{"formula": "stannite Cu2ZnSiTe4", "sg": "I-42m", "xc": "r2SCAN+rVV10, harmonic", "top of the phonon spectrum by r2SCAN [cm⁻¹]": 358, "vibrational entropy at 298 K by r2SCAN [J/(mol K)]": 306.4, "most imaginary phonon (negative, or 0 if there is none) by r2SCAN [cm⁻¹]": 0, "root-mean-square displacement of Cu along one axis at 0 K by r2SCAN [Å]": 0.0508, "mean frequency of Cu's vibrations by r2SCAN [cm⁻¹]": 135, "mean force constant of Cu by r2SCAN [N/m]": 79}
{"formula": "ZrNb4Ir5", "sg": "P4/mmm", "xc": "DFT-r2SCAN", "energy above hull [meV/atom]": 56, "cohesive energy [eV/atom]": 7.31, "states at Fermi level [per eV per atom]": 0.81, "unenhanced Sommerfeld coefficient [mJ/(mol K²)]": 19.0, "density [g/cm³]": 14.62, "formation energy with spin-orbit coupling [eV/atom]": -0.607}
{"formula": "TiRh5P", "sg": "P4/mmm", "xc": "DFT-r2SCAN", "energy above hull [meV/atom]": 24, "cohesive energy [eV/atom]": 5.76, "states at Fermi level [per eV per atom]": 0.52, "unenhanced Sommerfeld coefficient [mJ/(mol K²)]": 8.61, "density [g/cm³]": 10.06}
{"formula": "TaPtCuZn", "sg": "F-43m", "xc": "DFT-r2SCAN", "energy above hull [meV/atom]": 64, "cohesive energy [eV/atom]": 5.09, "states at Fermi level [per eV per atom]": 0.27, "unenhanced Sommerfeld coefficient [mJ/(mol K²)]": 2.56, "density [g/cm³]": 14.31, "formation energy with spin-orbit coupling [eV/atom]": -0.344}